First-principles data

Tb₂RuGe₂ (space group C2/m, monoclinic)
functional: r2SCAN
stiffness matrix element C44: 54.9 GPa
stiffness matrix element C55: 46.7 GPa
stiffness matrix element C66: 70.1 GPa
stiffness matrix element C15: -9.0 GPa
stiffness matrix element C25: 0.8 GPa
stiffness matrix element C35: 11.5 GPa

Ca₂ZnGa₂ (space group C2/m, monoclinic)
functional: r2SCAN
stiffness matrix element C44: 38.5 GPa
stiffness matrix element C55: 28.5 GPa
stiffness matrix element C66: 32.3 GPa
stiffness matrix element C15: -2.6 GPa
stiffness matrix element C25: 4.3 GPa
stiffness matrix element C35: 3.1 GPa

Ba2PdIn3 (space group Cm)
functional: r2SCAN
stiffness matrix element C44: 23.6 GPa
stiffness matrix element C55: 13.4 GPa
stiffness matrix element C66: 18.5 GPa
stiffness matrix element C15: -8.8 GPa
stiffness matrix element C25: 10.1 GPa
stiffness matrix element C35: -6.1 GPa

KCu2NbSe4 (space group Ama2)
functional: r2SCAN+rVV10 and r2SCAN
stiffness matrix element C44: 10.0 GPa
stiffness matrix element C55: 10.0 GPa
stiffness matrix element C66: 7.3 GPa

CrNiIr₂ (space group Pmmm, orthorhombic)
functional: r2SCAN
stiffness matrix element C11: 464 GPa
stiffness matrix element C12: 190 GPa
stiffness matrix element C13: 102 GPa
stiffness matrix element C22: 359 GPa
stiffness matrix element C23: 186 GPa
stiffness matrix element C33: 500 GPa

Sr₂AuZn (space group P2₁/m, monoclinic)
functional: r2SCAN
stiffness matrix element C11: 45.2 GPa
stiffness matrix element C12: 26.1 GPa
stiffness matrix element C13: 23.0 GPa
stiffness matrix element C22: 58.6 GPa
stiffness matrix element C23: 25.9 GPa
stiffness matrix element C33: 48.1 GPa

Y₅AlTe₄ (space group I4/m, tetragonal)
functional: r2SCAN+rVV10
stiffness matrix element C11: 131 GPa
stiffness matrix element C12: 33.0 GPa
stiffness matrix element C13: 16.6 GPa
stiffness matrix element C33: 165 GPa
stiffness matrix element C44: 23.4 GPa
stiffness matrix element C66: 36.3 GPa

Sc₆Ir₅Ga (space group Immm, orthorhombic)
functional: r2SCAN
stiffness matrix element C44: 87.2 GPa
stiffness matrix element C55: 53.7 GPa
stiffness matrix element C66: 87.8 GPa

NdScO₃ (space group Pnma, orthorhombic)
functional: r2SCAN
stiffness matrix element C11: 288 GPa
stiffness matrix element C12: 116 GPa
stiffness matrix element C13: 131 GPa
stiffness matrix element C22: 265 GPa
stiffness matrix element C23: 115 GPa
stiffness matrix element C33: 294 GPa

epsilon-HfH₂ (space group I4/mmm, tetragonal)
functional: r2SCAN
stiffness matrix element C11: 249 GPa
stiffness matrix element C12: 110 GPa
stiffness matrix element C13: 123 GPa
stiffness matrix element C33: 188 GPa
stiffness matrix element C44: 39.4 GPa
stiffness matrix element C66: 2.6 GPa

Y₂Mg₃In (space group Fmmm, orthorhombic)
functional: r2SCAN
stiffness matrix element C44: 41.0 GPa
stiffness matrix element C55: 34.0 GPa
stiffness matrix element C66: 34.0 GPa

TaMnNiPt (space group Pmmm, orthorhombic)
functional: r2SCAN
stiffness matrix element C11: 280 GPa
stiffness matrix element C12: 165 GPa
stiffness matrix element C13: 156 GPa
stiffness matrix element C22: 302 GPa
stiffness matrix element C23: 160 GPa
stiffness matrix element C33: 389 GPa

C₁₂H₈AgF₆N₆P (space group P-1, triclinic)
functional: r2SCAN+rVV10
stiffness matrix element C24: 0.4 GPa
stiffness matrix element C25: -7.9 GPa
stiffness matrix element C26: 1.3 GPa
stiffness matrix element C34: 2.1 GPa
stiffness matrix element C35: 1.7 GPa
stiffness matrix element C36: -0.1 GPa

Sc4TeSe3 (space group Pmmm)
functional: r2SCAN
stiffness matrix element C11: 132 GPa
stiffness matrix element C12: 24.2 GPa
stiffness matrix element C13: 83.1 GPa
stiffness matrix element C22: 192 GPa
stiffness matrix element C23: 25.7 GPa
stiffness matrix element C33: 135 GPa

La₅YAs₆ (space group C2/m, monoclinic)
functional: r2SCAN+rVV10
stiffness matrix element C44: 59.6 GPa
stiffness matrix element C55: 59.3 GPa
stiffness matrix element C66: 46.4 GPa
stiffness matrix element C15: -18.3 GPa
stiffness matrix element C25: 18.2 GPa
stiffness matrix element C35: 0.0 GPa

LaYPt2Ga2 (space group P-3m1)
functional: r2SCAN
stiffness matrix element C11: 178 GPa
stiffness matrix element C12: 115 GPa
stiffness matrix element C13: 75.3 GPa
stiffness matrix element C33: 98.0 GPa
stiffness matrix element C44: 27.7 GPa
stiffness matrix element C14: 7.3 GPa